Calculated properties

Calculations on In6GaBi2 (Amm2, orthorhombic) with r2SCAN+rVV10 yield an energy above the hull (EAH) of 67 meV/atom, a cohesive energy (E_coh) of 2.62 eV/atom, a DOS at the Fermi level of 0.45 per eV per atom, a bare Sommerfeld coefficient of 9.45 mJ/(mol K²), a theoretical density of 7.90 g/cc and a formation energy per atom including spin-orbit coupling of 0.045 eV/atom.
With DFT-r2SCAN, we obtain for Cu2GaS3 (Cc, monoclinic) an energy above the hull (EAH) of 0.0 meV/atom, a cohesive energy (E_coh) of 3.83 eV/atom, a DOS at the Fermi level of 0.50 per eV per atom, a bare Sommerfeld coefficient of 7.02 mJ/(mol K²) and a theoretical density of 4.46 g/cc.
Calculations on La3Mg2Co2 (C2/m, monoclinic) with DFT-r2SCAN yield an energy above the hull (EAH) of 118 meV/atom, a cohesive energy (E_coh) of 3.51 eV/atom, a DOS at the Fermi level of 0.76 per eV per atom, a bare Sommerfeld coefficient of 12.60 mJ/(mol K²) and a theoretical density of 5.11 g/cc.
With DFT-r2SCAN, we obtain for Ca2Pd2AgAu5 (P4/mbm, tetragonal) an energy above the hull (EAH) of 20 meV/atom, a cohesive energy (E_coh) of 3.76 eV/atom, a DOS at the Fermi level of 0.25 per eV per atom, a bare Sommerfeld coefficient of 5.8 mJ/(mol K²), a theoretical density of 11.87 g/cc and a formation energy per atom including spin-orbit coupling of -0.528 eV/atom.
With DFT-r2SCAN, we obtain for Zr3Ru (P4/mmm) an energy above the hull (EAH) of 43 meV/atom, a cohesive energy (E_coh) of 6.16 eV/atom, a DOS at the Fermi level of 0.87 per eV per atom, a bare Sommerfeld coefficient of 8.16 mJ/(mol K²) and a theoretical density of 7.73 g/cc.
With DFT-r2SCAN, we obtain for La2Ni3AgGa4 (P-4m2) an energy above the hull (EAH) of 55 meV/atom, a cohesive energy (E_coh) of 4.11 eV/atom, a DOS at the Fermi level of 0.73 per eV per atom, a bare Sommerfeld coefficient of 17.2 mJ/(mol K²) and a theoretical density of 7.65 g/cc.
With r2SCAN+rVV10, we obtain for Hg4Te3S (P-4m2, tetragonal) an energy above the hull (EAH) of 30 meV/atom, a cohesive energy (E_coh) of 1.85 eV/atom, a DOS at the Fermi level of 0.006 per eV per atom, a bare Sommerfeld coefficient of 0.104 mJ/(mol K²), a theoretical density of 7.82 g/cc and a formation energy per atom including spin-orbit coupling of -0.167 eV/atom.
Calculations on TaNbTe4 (P1) with r2SCAN+rVV10 yield an energy above the hull (EAH) of 8 meV/atom, a cohesive energy (E_coh) of 4.67 eV/atom, a DOS at the Fermi level of 0.36 per eV per atom, a bare Sommerfeld coefficient of 5.16 mJ/(mol K²), a theoretical density of 8.15 g/cc and a formation energy per atom including spin-orbit coupling of -0.480 eV/atom.
With r2SCAN+rVV10, we obtain for Ac2IrBr (R-3m) an energy above the hull (EAH) of 0.0 meV/atom, a cohesive energy (E_coh) of 5.53 eV/atom, a DOS at the Fermi level of 0.26 per eV per atom, a bare Sommerfeld coefficient of 2.40 mJ/(mol K²), a theoretical density of 9.17 g/cc and a formation energy per atom including spin-orbit coupling of -1.306 eV/atom.
Calculations on Pd2NiSn (P4/mmm, tetragonal) with DFT-r2SCAN yield an energy above the hull (EAH) of 66 meV/atom, a cohesive energy (E_coh) of 4.36 eV/atom, a DOS at the Fermi level of 0.30 per eV per atom, a bare Sommerfeld coefficient of 2.84 mJ/(mol K²), a theoretical density of 10.84 g/cc and a formation energy per atom including spin-orbit coupling of -0.326 eV/atom.
With DFT-r2SCAN, we obtain for MgTiPtGa (F-43m, cubic) an energy above the hull (EAH) of 106 meV/atom, a cohesive energy (E_coh) of 4.38 eV/atom, a DOS at the Fermi level of 0.49 per eV per atom, a bare Sommerfeld coefficient of 4.60 mJ/(mol K²), a theoretical density of 8.79 g/cc and a formation energy per atom including spin-orbit coupling of -0.637 eV/atom.
Calculations on Sc2Zn3In (Fmmm) with DFT-r2SCAN yield an energy above the hull (EAH) of 24 meV/atom, a cohesive energy (E_coh) of 2.90 eV/atom, a DOS at the Fermi level of 0.50 per eV per atom, a bare Sommerfeld coefficient of 7.02 mJ/(mol K²) and a theoretical density of 6.00 g/cc.
Calculations on Sm3Co6Sn5 (Immm, orthorhombic) with DFT-r2SCAN yield an energy above the hull (EAH) of 83 meV/atom, a DOS at the Fermi level of 0.66 per eV per atom, a bare Sommerfeld coefficient of 21.7 mJ/(mol K²), a theoretical density of 8.68 g/cc, a net moment of the non-4f electrons of 0.00 μB per formula unit and a formation energy per atom including spin-orbit coupling of -0.336 eV/atom.
With DFT-r2SCAN, we obtain for Sc6Cu5 (Immm, orthorhombic) an energy above the hull (EAH) of 66 meV/atom, a cohesive energy (E_coh) of 4.15 eV/atom, a DOS at the Fermi level of 0.66 per eV per atom, a bare Sommerfeld coefficient of 17.1 mJ/(mol K²) and a theoretical density of 4.90 g/cc.
Calculations on Bi3As (Pmm2, orthorhombic) with r2SCAN+rVV10 yield an energy above the hull (EAH) of 66 meV/atom, a cohesive energy (E_coh) of 2.63 eV/atom, a DOS at the Fermi level of 0.08 per eV per atom, a bare Sommerfeld coefficient of 0.76 mJ/(mol K²), a theoretical density of 9.04 g/cc and a formation energy per atom including spin-orbit coupling of 0.066 eV/atom.
With r2SCAN+rVV10, we obtain for Fr2EuInI6 (Fm-3m, cubic) an energy above the hull (EAH) of 57 meV/atom, a DOS at the Fermi level of 0.51 per eV per atom, a bare Sommerfeld coefficient of 12.0 mJ/(mol K²), a theoretical density of 5.11 g/cc and a formation energy per atom including spin-orbit coupling of -1.385 eV/atom.
Calculations on Ca2InSi (P21/m) with DFT-r2SCAN yield an energy above the hull (EAH) of 54 meV/atom, a cohesive energy (E_coh) of 3.35 eV/atom, a DOS at the Fermi level of 0.38 per eV per atom, a bare Sommerfeld coefficient of 3.60 mJ/(mol K²) and a theoretical density of 3.36 g/cc.
Calculations on MgHf2ZrRh4 (R-3m, rhombohedral) with DFT-r2SCAN yield an energy above the hull (EAH) of 50 meV/atom, a cohesive energy (E_coh) of 6.10 eV/atom, a DOS at the Fermi level of 0.76 per eV per atom, a bare Sommerfeld coefficient of 14.32 mJ/(mol K²), a theoretical density of 10.9 g/cc and a formation energy per atom including spin-orbit coupling of -0.870 eV/atom.
Calculations on SrYIn6 (P4/mmm, tetragonal) with DFT-r2SCAN yield an energy above the hull (EAH) of 56 meV/atom, a cohesive energy (E_coh) of 2.99 eV/atom, a DOS at the Fermi level of 0.50 per eV per atom, a bare Sommerfeld coefficient of 9.44 mJ/(mol K²) and a theoretical density of 6.87 g/cc.
With DFT-r2SCAN, we obtain for Sr2Au4In3 (Cmce, orthorhombic) an energy above the hull (EAH) of 53 meV/atom, a cohesive energy (E_coh) of 3.33 eV/atom, a DOS at the Fermi level of 0.36 per eV per atom, a bare Sommerfeld coefficient of 7.56 mJ/(mol K²), a theoretical density of 9.97 g/cc and a formation energy per atom including spin-orbit coupling of -0.615 eV/atom.
Calculations on Gd3Mg3Hg2Zn (P-62m, hexagonal) with DFT-r2SCAN yield an energy above the hull (EAH) of 0.0 meV/atom, a cohesive energy (E_coh) of 2.57 eV/atom, a DOS at the Fermi level of 0.53 per eV per atom, a bare Sommerfeld coefficient of 11.25 mJ/(mol K²), a theoretical density of 7.67 g/cc and a formation energy per atom including spin-orbit coupling of -0.433 eV/atom.
With DFT-r2SCAN, we obtain for ScMgAg4 (Cmmm, orthorhombic) an energy above the hull (EAH) of 26 meV/atom, a cohesive energy (E_coh) of 3.07 eV/atom, a DOS at the Fermi level of 0.52 per eV per atom, a bare Sommerfeld coefficient of 7.38 mJ/(mol K²) and a theoretical density of 7.63 g/cc.
Calculations on TiFe6Ge (P4/mmm, tetragonal) with DFT-r2SCAN yield an energy above the hull (EAH) of 96 meV/atom, a cohesive energy (E_coh) of 4.67 eV/atom, a DOS at the Fermi level of 0.58 per eV per atom, a bare Sommerfeld coefficient of 10.88 mJ/(mol K²) and a theoretical density of 7.67 g/cc.
With DFT-r2SCAN, we obtain for MgTiIrPt (I-4m2, tetragonal) an energy above the hull (EAH) of 50 meV/atom, a cohesive energy (E_coh) of 5.68 eV/atom, a DOS at the Fermi level of 0.27 per eV per atom, a bare Sommerfeld coefficient of 2.52 mJ/(mol K²), a theoretical density of 12.71 g/cc and a formation energy per atom including spin-orbit coupling of -0.866 eV/atom.
With DFT-r2SCAN, we obtain for Pd2CuAg (R3m, rhombohedral) an energy above the hull (EAH) of 33 meV/atom, a cohesive energy (E_coh) of 3.81 eV/atom, a DOS at the Fermi level of 0.48 per eV per atom, a bare Sommerfeld coefficient of 4.48 mJ/(mol K²) and a theoretical density of 10.85 g/cc.
Calculations on Na3Tl3IrO8 (R-3m) with DFT-r2SCAN yield an energy above the hull (EAH) of 8 meV/atom, a cohesive energy (E_coh) of 3.78 eV/atom, a DOS at the Fermi level of 0.25 per eV per atom, a bare Sommerfeld coefficient of 9.0 mJ/(mol K²), a theoretical density of 7.89 g/cc and a formation energy per atom including spin-orbit coupling of -1.149 eV/atom.
Calculations on La2Pt2Au (P4/mbm) with DFT-r2SCAN yield an energy above the hull (EAH) of 3 meV/atom, a cohesive energy (E_coh) of 5.66 eV/atom, a DOS at the Fermi level of 0.68 per eV per atom, a bare Sommerfeld coefficient of 8.00 mJ/(mol K²), a theoretical density of 11.99 g/cc and a formation energy per atom including spin-orbit coupling of -1.089 eV/atom.
With DFT-r2SCAN, we obtain for Y3PtSi3 (Imm2, orthorhombic) an energy above the hull (EAH) of 54 meV/atom, a cohesive energy (E_coh) of 5.59 eV/atom, a DOS at the Fermi level of 0.62 per eV per atom, a bare Sommerfeld coefficient of 10.29 mJ/(mol K²), a theoretical density of 6.10 g/cc and a formation energy per atom including spin-orbit coupling of -1.012 eV/atom.
Calculations on Sc2GeS (R-3m, rhombohedral) with DFT-r2SCAN yield an energy above the hull (EAH) of 24 meV/atom, a cohesive energy (E_coh) of 5.24 eV/atom, a DOS at the Fermi level of 0.20 per eV per atom, a bare Sommerfeld coefficient of 1.88 mJ/(mol K²) and a theoretical density of 4.15 g/cc.
With DFT-r2SCAN, we obtain for Nb6SbTe (Pm-3, cubic) an energy above the hull (EAH) of 1 meV/atom, a cohesive energy (E_coh) of 5.74 eV/atom, a DOS at the Fermi level of 0.41 per eV per atom, a bare Sommerfeld coefficient of 7.76 mJ/(mol K²), a theoretical density of 9.14 g/cc and a formation energy per atom including spin-orbit coupling of -0.307 eV/atom.
With DFT-r2SCAN, we obtain for SrCu2GaAl (P4/nmm, tetragonal) an energy above the hull (EAH) of 118 meV/atom, a cohesive energy (E_coh) of 3.45 eV/atom, a DOS at the Fermi level of 0.47 per eV per atom, a bare Sommerfeld coefficient of 5.50 mJ/(mol K²) and a theoretical density of 5.43 g/cc.
With DFT-r2SCAN, we obtain for Hf5Al2C3 (R-3m, rhombohedral) an energy above the hull (EAH) of 10 meV/atom, a cohesive energy (E_coh) of 7.03 eV/atom, a DOS at the Fermi level of 0.24 per eV per atom, a bare Sommerfeld coefficient of 5.6 mJ/(mol K²), a theoretical density of 10.35 g/cc and a formation energy per atom including spin-orbit coupling of -0.848 eV/atom.